First-principles data

Task: estimate the GFN1-xTB (tight binding) result for tetragonal SiGe in I-4m2, no. 119.
Answer: conventional cell volume 71.49 Å³ and number of formula units Z 2

Task: estimate the r2SCAN+rVV10 result for trigonal Ti6ON2 in P-31m, no. 162.
Answer: unit cell volume 109.6 Å³ and number of formula units Z 1

Q: What does r2SCANh give for tetragonal Ra2CuTeO6 in I4/mmm, no. 139?
A: The volume of the conventional unit cell (Z = 2) is 285.6 Å³.

Q: What does r²SCAN give for orthorhombic Mn3Se4 (manganese selenide) in Cmmm, no. 65?
A: The volume of the conventional unit cell (Z = 2) is 297.1 Å³ and the volume per atom is 21.22 Å³.

Q: What does r²SCAN give for trigonal Al14Si3N18 in P3m1, no. 156?
A: The cell volume V is 366.1 Å³ and the number of atoms in the cell is 35.

Q: What does GGA-PBEsol give for rhombohedral LuBiO3 (lutetium bismuth oxide) in R-3, no. 148?
A: The conventional cell volume (hexagonal axes, Z = 6) is 441.7 Å³.

Task: estimate the GGA-PBE result for TiTaAl2 in Pmmm.
Answer: unit-cell volume (4 atoms) 65.91 Å³

Task: estimate the MACE-MPA-0 (machine-learned potential) result for trigonal In5GaP5As in P3m1, no. 156.
Answer: unit cell volume (Z = 1) 315.0 Å³

Q: What does SevenNet-0 (machine-learned potential) give for TiSn3Te8 in R-3m?
A: The cell volume (hexagonal axes, 36 atoms) is 1209 Å³ and the volume per atom is 33.57 Å³.

Task: estimate the GGA-PBEsol result for hexagonal Mo3C2 (molybdenum carbide) in P6_3/mmc, no. 194.
Answer: volume of the conventional unit cell (10 atoms) 118.9 Å³

Task: estimate the MACE-MPA-0 (machine-learned potential) result for monoclinic Cu2In intermetallic in C2/m, no. 12.
Answer: volume of the conventional unit cell 187.9 Å³, number of atoms in the cell 12 and volume per atom 15.66 Å³

Q: What does r²SCAN give for tetragonal Mg5Zr2Rh3 intermetallic in P4/mmm, no. 123?
A: The unit-cell volume (Z = 1) is 190.7 Å³ and the volume per atom is 19.07 Å³.